First-principles data

* ε-TiH₂: PBEsol volume of the unit cell 41.75 Å³, number of formula units Z 2